In5AuTe8 [C2], T/K = 300 by r2SCAN+rVV10 => median MFP of heat-carrying phonons 33 nm, median v_g of heat-carrying phonons 1.3 km/s, τ_median of heat-conducting phonons 22 ps
IrCoBiO6 [P4_2nm], T/K = 300 by r2SCAN+U => median MFP of heat-carrying phonons 59 nm, median v_g of heat-carrying phonons 2.8 km/s, τ_median of heat-conducting phonons 20 ps
AlBiSe [P2_1/m], T/K = 300 by r2SCAN+rVV10 => median MFP of heat-carrying phonons 25 nm, median v_g of heat-carrying phonons 1.5 km/s, τ_median of heat-conducting phonons 22 ps
NdCsO2 [P6_3/mmc], T/K = 300 by DFT-r2SCAN => median MFP of heat-carrying phonons 17 nm, median v_g of heat-carrying phonons 2.4 km/s, τ_median of heat-conducting phonons 8.2 ps
rhombohedral FeF3, T/K = 600 by r2SCAN+U => median MFP of heat-carrying phonons 4.1 nm, median v_g of heat-carrying phonons 3.0 km/s, τ_median of heat-conducting phonons 1.5 ps
Cr4AlCuS8 [F-43m], T/K = 300 by DFT-r2SCAN => median MFP of heat-carrying phonons 230 nm, median v_g of heat-carrying phonons 3.3 km/s, τ_median of heat-conducting phonons 53 ps
WHo6O12 [R-3], T/K = 600 by DFT-r2SCAN => median MFP of heat-carrying phonons 17 nm, median v_g of heat-carrying phonons 2.6 km/s, τ_median of heat-conducting phonons 6.3 ps
Zr2TiNi4Sb4 [I-42m], at 600 K by DFT-r2SCAN => median MFP of heat-carrying phonons 30 nm, median v_g of heat-carrying phonons 2.8 km/s, τ_median of heat-conducting phonons 9.5 ps
InTe [R3m], T/K = 600 by r2SCAN+rVV10 => median MFP of heat-carrying phonons 40 nm, median v_g of heat-carrying phonons 1.4 km/s, τ_median of heat-conducting phonons 26 ps
ZnCdSeS [R3m], T/K = 300 by DFT-r2SCAN => median MFP of heat-carrying phonons 130 nm, median v_g of heat-carrying phonons 2.1 km/s, τ_median of heat-conducting phonons 61 ps
3R-WSe2, T/K = 300 by r2SCAN+rVV10 => median MFP of heat-carrying phonons 130 nm, median v_g of heat-carrying phonons 2.6 km/s, τ_median of heat-conducting phonons 45 ps
Bi4Sc2Ba3 [C2/m], T/K = 300 by r2SCAN+rVV10 => median MFP of heat-carrying phonons 13 nm, median v_g of heat-carrying phonons 1.2 km/s, τ_median of heat-conducting phonons 11 ps
chalcopyrite-type CuPN2, T/K = 300 by DFT-r2SCAN => median MFP of heat-carrying phonons 320 nm, median v_g of heat-carrying phonons 4.2 km/s, τ_median of heat-conducting phonons 68 ps
krieselite (Al2GeO4F2), T/K = 600 by DFT-r2SCAN => median MFP of heat-carrying phonons 33 nm, median v_g of heat-carrying phonons 4.3 km/s, τ_median of heat-conducting phonons 7.2 ps
NbMnMg2O6 [P1], T/K = 300 by r2SCAN+U => median MFP of heat-carrying phonons 40 nm, median v_g of heat-carrying phonons 4.2 km/s, τ_median of heat-conducting phonons 8.4 ps
ZrBaSi2O7 [P2_1/c], T/K = 300 by DFT-r2SCAN => median MFP of heat-carrying phonons 55 nm, median v_g of heat-carrying phonons 2.9 km/s, τ_median of heat-conducting phonons 16 ps
Rh2LaO6 [P-31m], T/K = 600 by DFT-r2SCAN => median MFP of heat-carrying phonons 4.8 nm, median v_g of heat-carrying phonons 2.6 km/s, τ_median of heat-conducting phonons 2.3 ps
Sn3Mg2O8 [C2/m], T/K = 300 by DFT-r2SCAN => median MFP of heat-carrying phonons 77 nm, median v_g of heat-carrying phonons 3.5 km/s, τ_median of heat-conducting phonons 19 ps
HgSrO2 [R-3m], T/K = 600 by DFT-r2SCAN => median MFP of heat-carrying phonons 36 nm, median v_g of heat-carrying phonons 2.2 km/s, τ_median of heat-conducting phonons 17 ps
Ti3O3N2 [Cmc2_1], T/K = 300 by DFT-r2SCAN => median MFP of heat-carrying phonons 51 nm, median v_g of heat-carrying phonons 4.1 km/s, τ_median of heat-conducting phonons 9.4 ps
Ba2Si3O8 [P2_1], T/K = 300 by DFT-r2SCAN => median MFP of heat-carrying phonons 15 nm, median v_g of heat-carrying phonons 2.4 km/s, τ_median of heat-conducting phonons 5.4 ps
CN [Pnnm], at 300 K by DFT-r2SCAN => median MFP of heat-carrying phonons 390 nm, median v_g of heat-carrying phonons 9.2 km/s, τ_median of heat-conducting phonons 36 ps
AuCuY2O4 [P-6m2], T/K = 300 by DFT-r2SCAN => median MFP of heat-carrying phonons 87 nm, median v_g of heat-carrying phonons 2.9 km/s, τ_median of heat-conducting phonons 32 ps
AlCdIO6 [P-31c], T/K = 600 by DFT-r2SCAN => median MFP of heat-carrying phonons 15 nm, median v_g of heat-carrying phonons 3.0 km/s, τ_median of heat-conducting phonons 4.7 ps